Values from experiment

Experiments find that CuGaS2 (chalcopyrite, I-42d, Z = 4, 298 K) has a conventional cell volume of 301 Å³.